Compound	Symmetry	Functional	AFQMC cohesive energy density [eV/Å³]
ZnMgS₂	P4̄m2, tetragonal	derived from r2SCAN and from AFQMC on cohesion (with the RPA's size correction)	0.169